First-principles data

* Al₁₂GaMg₁₆ (space group Cm): r2SCAN shear modulus 25.4 GPa, Young's modulus 65.9 GPa, Poisson ratio 0.30, density 2.29 g/cm³, hydrostatic bulk modulus 54.6 GPa, universal anisotropy index 0.49
* Ca5Mg4In4 (space group I4/m): r2SCAN shear modulus 13.9 GPa, Young's modulus 36.9 GPa, Poisson ratio 0.33, density 3.37 g/cm³, hydrostatic bulk modulus 35.7 GPa, universal anisotropy index 4.1
* Re₃CsO₆F₁₀ (space group P-1): r2SCAN shear modulus 5 GPa, Young's modulus 14 GPa
* Ru₂CrTa (space group Fm-3m): r2SCAN shear modulus 100 GPa, Young's modulus 264 GPa
* BiNi₄Sb₁₂ (space group Im-3): r2SCAN shear modulus 35.6 GPa, Young's modulus 93.1 GPa, Poisson ratio 0.31, density 7.97 g/cm³, hydrostatic bulk modulus 80.7 GPa, universal anisotropy index 0.47
* InYF₆ (space group Fm-3m): r2SCAN shear modulus 33.2 GPa, Young's modulus 88.2 GPa, Poisson ratio 0.33, density 3.45 g/cm³, hydrostatic bulk modulus 86.3 GPa, universal anisotropy index 8.0
* LaNi4Al6 (space group P-6m2): r2SCAN shear modulus 64.7 GPa, Young's modulus 166 GPa, Poisson ratio 0.28, density 5.39 g/cm³, hydrostatic bulk modulus 126 GPa, universal anisotropy index 0.07
* Y₅Ge₄ (space group Cmce): r2SCAN shear modulus 28.6 GPa, Young's modulus 76.1 GPa, Poisson ratio 0.33, density 5.57 g/cm³, hydrostatic bulk modulus 74.8 GPa, universal anisotropy index 5.3